DFT results

With HSE, we obtain for tetragonal LiMg$_{14}$InSeS$_{15}$ [P4mm] a total spin moment per formula unit of 0.00 μB. Calculations on hexagonal CaO [P6$_3$/mmc] with HSEsol yield a total spin moment per formula unit of 0.00 μB. Calculations on monoclinic Fe$_2$NiB$_2$ [P2/m] with r2SCAN+rVV10 (remark: another spin order may be lower) yield a total spin moment per formula unit of 5.00 μB. With r2SCAN+U, we obtain for monoclinic CoMn$_2$F$_6$ [C2/m] a total spin moment per formula unit of 7.00 μB. With r²SCAN, we obtain for orthorhombic Na$_3$Ca$_2$TaO$_6$ [Fddd] a total spin moment per formula unit of 0.00 μB. Calculations on tetragonal ThFe$_2$Zn$_2$ [I4/mmm] with r²SCAN yield a total spin moment per formula unit of 0.00 μB. Calculations on orthorhombic SrRh$_3$O$_6$ [Cmcm] with r²SCAN (remark: the magnetic order is undecided) yield a total spin moment per formula unit of 0.00 μB. With GGA-PBEsol, we obtain for hexagonal SmAgPb [P6$_3$mc] (remark: other calculations of this phase find no net moment) a total spin moment per formula unit of 5.73 μB.